intermetallic Au2AgGa in P21/c by r2SCAN => ΔE_hull 55 meV/atom, cohesive energy 3.23 eV per atom, density of states at the Fermi level 0.28 per eV per atom, band value of the electronic specific heat coefficient 2.64 mJ/(mol K²), density 13.71 g cm⁻³, SOC-corrected formation energy -0.096 eV per atom
intermetallic Cu6Zn8Al in R-3 by r2SCAN => ΔE_hull 75 meV/atom, cohesive energy 2.65 eV per atom, density of states at the Fermi level 0.32 per eV per atom, band value of the electronic specific heat coefficient 11.2 mJ/(mol K²), density 7.28 g cm⁻³
intermetallic Sr2Rh4PtSn3 in P-4m2 by r2SCAN => ΔE_hull 66 meV/atom, cohesive energy 4.69 eV per atom, density of states at the Fermi level 0.36 per eV per atom, band value of the electronic specific heat coefficient 8.6 mJ/(mol K²), density 8.81 g cm⁻³, SOC-corrected formation energy -0.600 eV per atom
intermetallic Ba2Rh3Sn5 in Ibam by r2SCAN => ΔE_hull 36 meV/atom, cohesive energy 4.29 eV per atom, density of states at the Fermi level 0.56 per eV per atom, band value of the electronic specific heat coefficient 13.2 mJ/(mol K²), density 8.00 g cm⁻³, SOC-corrected formation energy -0.621 eV per atom
intermetallic VMnGa5 in Cmmm by r2SCAN => ΔE_hull 27 meV/atom, cohesive energy 3.37 eV per atom, density of states at the Fermi level 0.25 per eV per atom, band value of the electronic specific heat coefficient 4.06 mJ/(mol K²), density 7.19 g cm⁻³
Cs3CaNp3S8 in R-3m by r2SCAN+rVV10 => ΔE_hull 15 meV/atom, cohesive energy 4.84 eV per atom, density of states at the Fermi level 0.27 per eV per atom, band value of the electronic specific heat coefficient 9.4 mJ/(mol K²), density 5.02 g cm⁻³, SOC-corrected formation energy -1.899 eV per atom
intermetallic Sc4Co3Rh in Pmmm by r2SCAN => ΔE_hull 4 meV/atom, cohesive energy 4.95 eV per atom, density of states at the Fermi level 0.27 per eV per atom, band value of the electronic specific heat coefficient 5.04 mJ/(mol K²), density 6.04 g cm⁻³
intermetallic PdAg2Zn6 in P-62m by r2SCAN => ΔE_hull 86 meV/atom, cohesive energy 2.19 eV per atom, density of states at the Fermi level 0.34 per eV per atom, band value of the electronic specific heat coefficient 7.29 mJ/(mol K²), density 8.79 g cm⁻³
CoPdRh2O6 in Cmmm by r2SCAN+U => ΔE_hull 60 meV/atom, density of states at the Fermi level 0.50 per eV per atom, band value of the electronic specific heat coefficient 11.9 mJ/(mol K²), density 7.12 g cm⁻³
strontium palladium germanide SrPd3Ge in Imma by r2SCAN => ΔE_hull 54 meV/atom, cohesive energy 4.24 eV per atom, density of states at the Fermi level 0.40 per eV per atom, band value of the electronic specific heat coefficient 4.70 mJ/(mol K²), density 7.66 g cm⁻³
CaZrNi2 in P4/mmm by r2SCAN => ΔE_hull 102 meV/atom, cohesive energy 4.50 eV per atom, density of states at the Fermi level 0.63 per eV per atom, band value of the electronic specific heat coefficient 5.96 mJ/(mol K²), density 5.64 g cm⁻³
Ca2Yb(BO3)2 in C2/m by r2SCAN => ΔE_hull 90 meV/atom, cohesive energy 6.28 eV per atom, density of states at the Fermi level 0.18 per eV per atom, band value of the electronic specific heat coefficient 4.7 mJ/(mol K²), density 4.83 g cm⁻³, SOC-corrected formation energy -3.039 eV per atom